{"compound": "VNICl3", "space_group": "P-1, #2", "method": "r²SCAN+U+rVV10", "rms displacement at 298 K (V, a) [Å]": 0.123, "rms displacement at 298 K (V, b) [Å]": 0.122, "rms displacement at 298 K (V, c) [Å]": 0.133, "rms displacement at 298 K (N, a) [Å]": 0.153, "rms displacement at 298 K (N, b) [Å]": 0.126, "rms displacement at 298 K (N, c) [Å]": 0.144}
{"compound": "Rb2CdPuS4", "space_group": "P2/m, #10", "method": "r²SCAN+rVV10", "magnetic moment [μB/atom]": 0.50}
{"compound": "Cu3TaTe3Se", "space_group": "R3m, #160", "system": "temperature: 600, bands: hse06, carriers: electrons, doping: 19", "method": "AMSET without the carriers' screening of phonons (r²SCAN's bands fitted to HSE06's, with spin-orbit coupling)", "mobility of electrons at 600 K by AMSET [cm²/(V s)]": 30, "mobility of electrons at 600 K by AMSET along the second-best axis [cm²/(V s)]": 29, "share of polar phonons in the pure crystal's scattering of electrons at 600 K [%]": 62, "rate at which polar phonons scatter electrons in the pure crystal at 600 K [per ps]": 25.6, "mobility with 10¹⁹ electrons per cm³ at 600 K by AMSET [cm²/(V s)]": 18, "conductivity with 10¹⁹ electrons per cm³ at 600 K by AMSET [S/cm]": 28}
{"compound": "LaRhPt4", "space_group": "Cmmm, #65", "method": "r2SCAN", "shear modulus [GPa]": 80.2, "Young's modulus [GPa]": 211, "Poisson ratio": 0.32, "density [g/cm³]": 15.4, "hydrostatic bulk modulus [GPa]": 193, "universal anisotropy index": 0.16}
{"compound": "KNaS2O7", "space_group": "P-1, #2", "method": "r2SCAN", "distance to the next valence band [eV]": 0.00}
{"compound": "CaAgVO4", "space_group": "Pnma, #62", "system": "n-type conduction", "method": "HSE06+SOC", "highest power factor over relaxation time (300 K) [×10¹⁰ W/(m K² s)]": 8.4, "highest power factor over relaxation time (600 K) [×10¹⁰ W/(m K² s)]": 17, "highest power factor over relaxation time (900 K) [×10¹⁰ W/(m K² s)]": 22}
{"compound": "SrCu4AsP2", "space_group": "P4/mmm", "method": "r2SCAN", "absorption of a small sphere in water (400 to 700 nm) [μm²/μm³]": 11, "absorption of a small sphere in water (700 to 1350 nm) [μm²/μm³]": 11}
{"compound": "InBSb2", "space_group": "P-4m2, #115", "system": "[100] axis strained uniaxially by +2%", "method": "r²SCAN+D4", "computed band gap [eV]": 0.00}
{"compound": "Cs2ScInBr6", "space_group": "R-3, #148", "method": "optPBE-vdW", "lowest optical phonon at the zone centre (negative if imaginary) [cm⁻¹]": 18.11}
{"compound": "NiIr2", "space_group": "P-3m1, #164", "method": "r2SCAN", "sizes of spin moments (with spin-orbit coupling, Ni) [μB]": 0.65}
{"compound": "ordered Pd5Zn0.25Cd0.75", "space_group": "I4/mmm, #139", "method": "MACE-MPA-0 (machine-learned potential)", "volume [Å³/atom]": 15.9}
{"compound": "Sr4Ru3O12", "space_group": "Pmn21, #31", "method": "r2SCAN", "electrons per atom (filled shells, Ru 4d)": 5.5, "band centre from the Fermi level (filled shells, Ru 4d) [eV]": -4.66, "electrons per atom (filled shells, O 2p)": 5.0, "band centre from the Fermi level (filled shells, O 2p) [eV]": -3.09}